Simulation summary

Calculations on MgBePb2P4 (space group I-4) with hybrid DFT (HSE06) yield a unit cell volume (Z = 2) of 371.2 Å³.
With MS2, we obtain for CsCl-type AgLa (space group Pm$\bar{3}$m) a unit cell volume (2 atoms) of 54.02 Å³.
Calculations on monoclinic NaKSi$_{8}$ (space group Pm) with r2SCAN+rVV10 yield a unit-cell volume of 633.6 Å³, a number of formula units Z of 3 and a volume per atom of 21.12 Å³.
Calculations on LaPt5Al2 (space group I4/mmm) with hybrid DFT (HSE06) yield a volume of the unit cell (16 atoms) of 264.2 Å³.
With MACE-MPA-0 (machine-learned potential), we obtain for hexagonal Ni$_{2}$TiGe (space group P6$_{3}$/mmc) a unit cell volume of 105.9 Å³ and a number of atoms in the cell of 8.
Calculations on triclinic AlScGa$_{4}$In$_{2}$O$_{12}$ (space group P1) with DFT (PBEsol) yield a volume of the unit cell of 223.9 Å³ and a number of formula units Z of 1.
With DFT (r2SCAN), we obtain for LiCuNb2S4 (space group R-3m) a cell volume V (hexagonal axes, Z = 3) of 406.6 Å³.
Calculations on trigonal Cs$_{3}$F$_{2}$Cl (space group P$\bar{3}$m1) with r2SCAN+SOC yield a volume of the unit cell (Z = 1) of 189.2 Å³.